{"formula": "copper vanadium selenide", "sg": "P-43m, cubic", "case": "Cu_{V} defect, in the growth that favours it most", "xc": "r²SCAN with HSE06 band edges", "formation energy with Fermi level at valence band top (charge -3) [eV]": 5.07, "formation energy with Fermi level at valence band top (charge -4) [eV]": 7.26}